## monoclinic HfCeCa2As4 in P2/m
HSE06 results
theoretical lowest direct bandgap: 0.37 eV
theoretical E_g (with SOC): 0.32 eV
theoretical min. direct gap (incl. SOC): 0.32 eV

## monoclinic PdMgSi2 in P21/m
r²SCAN results
worst-axis ρ_0λ: 62.2 ×10⁻¹⁶ Ω m²

## orthorhombic GaPd3O6 in Cmmm
r²SCAN results
maximum integrated spin magnetization within an atomic sphere: 0.21 μ_B

## monoclinic Li3Fr2Cl5 in C2/m
PBEsol results
aggregate shear-wave velocity V_S: 1.548 km s⁻¹
Debye temperature Θ_D from the average sound velocity: 172.0 K

## monoclinic In2S3 in Cm
r2SCAN and r2SCAN+rVV10 results
ω_LO,max: 331 cm-1

## Ta4C3O in Pm-3m
TPSS results
remark: doubtful: it includes the strain energy of another functional's geometry
E_f: -0.8 eV/atom

## orthorhombic CsPS3 in Immm
HSE06+BSE results
ground-state direct-exciton binding energy: 1.553 eV

## monoclinic TiSc2Cs2Se6 in C2/m
r2SCAN+rVV10 results
absolute value of eQV_zz/h at the scandium nucleus: 0.977 MHz
position of the highest-frequency peak in the scandium NQR spectrum: 0.204 MHz
V_zz at the Ti nucleus: -0.64 ×10²¹ V/m²
Ti quadrupolar asymmetry parameter η_Q: 0.17
absolute value of eQV_zz/h at the titanium nucleus: 3.84 MHz
position of the highest-frequency peak in the titanium NQR spectrum: 0.821 MHz